Calculated properties

[r²SCAN+U] BiVO3F [P2_1/c]: electron effective mass in a direction tilted 2 degrees from the c axis = 4.7 m₀, electron effective mass m* along a direction tilted 2° from the reciprocal axis a* = 6.5 m₀, me*[010] = 8.0 m₀
[r²SCAN+rVV10] RbAuPSeS2 [C2/m]: me*[010] = 0.23 m₀, electron effective mass in a direction tilted 5 degrees from the c axis = 0.39 m₀, electron effective mass m* along a direction tilted 5° from the reciprocal axis a* = 1.4 m₀
[r²SCAN+rVV10] RbNa2AcBr6 [R3]: me* (∥ ab) = 0.38 m₀, electron effective mass along the c axis = 0.39 m₀
[r²SCAN+rVV10] C12H32Se2Si4 [P-1]: effective mass mn* for electrons 28° away from [01−1] = 0.91 m₀, electron effective mass along a direction 5° from [100] = 1.6 m₀, electron effective mass me* at 19° from the (001) normal = 2.2 m₀
[r²SCAN+rVV10] CdGe3Br8 [R-3m]: me* (∥ ab) = 0.32 m₀, electron effective mass along the c axis = 2.6 m₀
[r²SCAN] Li2NbS3 [P-1]: effective mass mn* for electrons 23° away from [1−10] = 0.62 m₀, effective mass mn* for electrons 9° away from [01−1] = 0.99 m₀, effective mass mn* for electrons 2° away from [111] = 9.0 m₀
[r²SCAN+rVV10] KLiMg2Br6 [C2/c]: electron effective mass in a direction tilted 6 degrees from the c axis = 0.38 m₀, electron effective mass m* along a direction tilted 6° from the reciprocal axis a* = 0.41 m₀, me*[010] = 0.42 m₀
[r²SCAN+rVV10] Na3LaNp2Te6 [C2/m]: me*[010] = 0.34 m₀, electron effective mass m* along a direction tilted 8° from the reciprocal axis a* = 0.50 m₀, electron effective mass in a direction tilted 8 degrees from the c axis = 0.62 m₀
[r²SCAN+U+rVV10] LiTl2MnCl5 [Cmc2_1]: effective mass of electrons along the crystallographic a axis = 0.32 m₀, electron effective mass along the c axis = 0.75 m₀, me*[010] = 31 m₀
[r²SCAN+U+rVV10] Tl5MnBr8 [C2]: me*[010] = 2.8 m₀, electron effective mass along a direction 3° from [100] = 3.9 m₀, electron effective mass me* at 3° from the (001) normal = 45 m₀
[r²SCAN+rVV10] InNbCl6 [C2/m]: electron effective mass along a direction 6° from [100] = 2.5 m₀, electron effective mass me* at 6° from the (001) normal = 2.6 m₀, me*[010] = 2.9 m₀